r²SCAN run on Sr2NbO4Cl (Pbcm) finished: unit cell volume = 603.5 Å³, number of formula units Z = 4
r²SCAN run on KTh2(PO4)3 (P213, #198) finished: unit cell volume (Z = 4) = 1310 Å³
r²SCAN run on Zr6RuSn2 (P-6, #174) finished: unit cell volume = 397.1 Å³, number of atoms in the cell = 18
r2SCAN+U run on LiMgNiO3 (Cm, #8) finished: unit cell volume (Z = 4) = 206.9 Å³, volume per atom = 8.620 Å³
r2SCAN+D3(BJ) run on TaNbW2SSe7 (Pm) finished: conventional cell volume = 252.1 Å³, number of formula units Z = 1
r²SCAN run on ScAsO4 (I-4, #82) finished: volume of the unit cell = 270.3 Å³, number of formula units Z = 2, volume per atom = 22.52 Å³
r²SCAN run on Co3Al4 (R-3m, #166) finished: volume of the conventional unit cell (hexagonal axes) = 257.7 Å³, number of formula units Z = 3
r²SCAN run on rutile HfO2 (P42/mnm, #136) finished: unit cell volume (Z = 2) = 75.38 Å³
HSE12s run on ScLiAlSn (Pmmm) finished: cell volume = 76.19 Å³, number of atoms in the cell = 4, volume per atom = 19.05 Å³
LDA run on LuFeO3 orthoferrite finished: unit-cell volume = 190.2 Å³, number of formula units Z = 4
PBEsol+D3(BJ) run on Hg4SSe2Te (R3m, #160) finished: volume of the conventional unit cell (hexagonal axes) = 690.4 Å³, number of atoms in the cell = 24
rSCAN run on HfZrO4 (I-4m2, #119) finished: cell volume = 169.1 Å³, number of atoms in the cell = 12, volume per atom = 14.09 Å³
AM05 run on GeS (R3m, #160) finished: unit-cell volume (hexagonal axes) = 119.4 Å³, number of atoms in the cell = 6, volume per atom = 19.90 Å³
PET-OMat-S (machine-learned potential) run on LaPt2GeSi (Pmm2, #25) finished: cell volume (Z = 2) = 191.3 Å³
SevenNet-l3i5 (machine-learned potential) run on HfVO4 (P21/m, #11) finished: unit-cell volume = 225.1 Å³, number of formula units Z = 2
GGA-PBEsol run on HfTaTi2O8 (C2/m) finished: unit cell volume (24 atoms) = 270.2 Å³
AM05 run on CdLa3O (Pm-3m, #221) finished: unit cell volume (Z = 1) = 126.1 Å³
r²SCAN run on Li3MgTaO5 (P-1, #2) finished: volume of the unit cell = 186.6 Å³, number of atoms in the cell = 20
r²SCAN run on Ca2RhSi (P4/nmm) finished: unit cell volume (8 atoms) = 250.2 Å³
r²SCAN run on Cs2PbSnBr6 (I4/mmm, #139) finished: unit cell volume = 815.9 Å³, number of formula units Z = 2
r²SCAN run on ZnSnF4 (C2/c, #15) finished: unit cell volume = 319.7 Å³, number of atoms in the cell = 24, volume per atom = 13.32 Å³
GGA-PBEsol run on Ti8Al5Ga (Immm, #71) finished: unit cell volume = 441.4 Å³, number of formula units Z = 2
SCAN+rVV10 run on Ca2TiPtO6 (I4/m) finished: volume of the conventional unit cell = 226.9 Å³, number of atoms in the cell = 20, volume per atom = 11.34 Å³
r²SCAN run on hexagonal Li3P finished: unit cell volume (8 atoms) = 118.3 Å³